First-principles data

cubic B3Co10Mn (space group No. 225) by r2SCAN → density of states at the Fermi level 0.88 per eV per atom
orthorhombic P3V2W (space group No. 26) by r2SCAN → density of states at the Fermi level 0.43 per eV per atom
rhombohedral Ag2Ca2Pd15 (space group No. 166) by r2SCAN → density of states at the Fermi level 1.00 per eV per atom
TaMnSi (space group Amm2) by r2SCAN → density of states at the Fermi level 0.50 per eV per atom